Computed values

formula  space group  functional  remark  result
trigonal Sc2HfRh2  P-3m1, trigonal  MACE-MPA-0 (machine-learned potential)  -  unit cell volume 99.80 Å³; number of formula units Z 1
orthorhombic BiSc5Te4  Immm, orthorhombic  r2SCAN+rVV10  -  unit cell volume 509.4 Å³; number of formula units Z 2
zinc-blende ZnO  -  r2SCAN meta-GGA  -  unit cell volume 94.36 Å³; number of formula units Z 4; volume per atom 11.80 Å³
Ca6SiO8  Fm-3m  r2SCAN meta-GGA  -  conventional cell volume (Z = 4) 810.6 Å³
MoFeNi2  Pmmm  DFT (PBEsol)  -  unit cell volume 46.84 Å³; number of atoms in the cell 4
Cu8NiTa10F60  I4/m  r2SCAN+U  -  cell volume V (158 atoms) 3857 Å³
ScInAl2N4  R-3m  PET-OMAD-S (machine-learned potential)  -  volume of the unit cell (hexagonal axes) 241.3 Å³; number of formula units Z 3
AsAlNSb  P3m1  DFT-LDA  -  conventional cell volume (4 atoms) 79.36 Å³; volume per atom 19.84 Å³
tetragonal OsFe2Pt  P4/mmm, tetragonal  SevenNet-l3i5 (machine-learned potential)  doubtful: it relaxed to a cell whose proportions differ from the given one's by over 8%  conventional cell volume (4 atoms) 53.71 Å³
Sr2CaSe3  Cmcm  r2SCAN meta-GGA  -  unit cell volume 710.2 Å³; number of formula units Z 4; volume per atom 29.59 Å³
Be3AsP  I212121  r2SCAN+rVV10  -  volume of the unit cell (20 atoms) 277.0 Å³; volume per atom 13.85 Å³
orthorhombic TlScO3  Ibca, orthorhombic  r2SCAN meta-GGA  -  volume of the conventional unit cell 1073 Å³; number of atoms in the cell 80
tetragonal SrNiRuSi2  I-4m2, tetragonal  SevenNet-0 (machine-learned potential)  -  unit cell volume 179.3 Å³; number of formula units Z 2
LiNa2VSe4  I-42m  DFT (PBEsol)  -  unit cell volume 393.8 Å³; number of formula units Z 2
monoclinic Li2Fe2TeSe3  C2, monoclinic  r2SCAN meta-GGA  -  cell volume V 392.0 Å³; number of formula units Z 2
trigonal Co2NiSn6  P-3m1, trigonal  PET-OMat-S (machine-learned potential)  -  cell volume V (Z = 1) 180.1 Å³; volume per atom 20.01 Å³
trigonal Li2TiF6  P-31m, trigonal  r2SCAN+D3(BJ)-ATM  -  volume of the conventional unit cell 89.44 Å³; number of formula units Z 1
rhombohedral BaPdSi2  R-3m, rhombohedral  r2SCAN meta-GGA  -  unit cell volume (hexagonal axes, Z = 3) 271.0 Å³
FeAl  P4/mmm  revTPSS  -  unit cell volume (Z = 1) 23.32 Å³
orthorhombic Ti3Tc3Co  Cmcm, orthorhombic  r2SCAN meta-GGA  -  unit cell volume (28 atoms) 401.2 Å³; volume per atom 14.33 Å³
Sr2RuBO6  Fm-3m  r2SCAN meta-GGA  not the ground state  cell volume V (40 atoms) 414.9 Å³; volume per atom 10.37 Å³
vacancy-ordered double perovskite Cs2SnCl6  Fm-3m  DFT (PBE)  -  volume of the conventional unit cell (Z = 4) 1245 Å³
orthorhombic Pb4SSe2Te  Cmmm, orthorhombic  PET-OMat-S (machine-learned potential)  -  volume of the unit cell 487.9 Å³; number of atoms in the cell 16
orthorhombic LaAuS2  Pmma, orthorhombic  PET-MAD-S 1.6 (machine-learned potential)  -  unit cell volume (8 atoms) 202.4 Å³
orthorhombic Sr7In3O2  Cmmm, orthorhombic  r2SCAN meta-GGA  -  unit cell volume 685.2 Å³; number of formula units Z 2; volume per atom 28.55 Å³
Re4CrSi3  I4/mcm  DFT (PBEsol)  -  conventional cell volume 417.0 Å³; number of formula units Z 4
hexagonal HoO(OH)  P63mc, hexagonal  r2SCAN+rVV10  -  unit-cell volume 83.12 Å³; number of atoms in the cell 8; volume per atom 10.39 Å³
monoclinic VIr2  C2/m, monoclinic  r2SCAN+D3(BJ)  -  cell volume V 163.8 Å³; number of formula units Z 4
rhombohedral BiFeO3  R3c  MACE-MPA-0 (machine-learned potential)  -  unit cell volume (hexagonal axes, 30 atoms) 394.0 Å³
orthorhombic NpSi  Cmcm, orthorhombic  r2SCAN meta-GGA  -  unit cell volume (Z = 8) 281.2 Å³
triclinic ZrO2I2  P-1, triclinic  SevenNet-l3i5+D3(BJ) (machine-learned potential)  -  volume of the unit cell 262.4 Å³; number of formula units Z 2
tetragonal PdGa4  P-421c, tetragonal  r2SCAN meta-GGA  -  conventional cell volume (10 atoms) 169.9 Å³; volume per atom 16.99 Å³